DFT results

## TaNBr [Pmmn]
r²SCAN+rVV10 results
net magnetic moment: 0.00 μB per atom

## In3Sn4P3S4 [P1]
r²SCAN+rVV10 results
density: 4.95 g/cm³
energy above competing phases: 34 meV/atom
cohesive energy: 3.61 eV/atom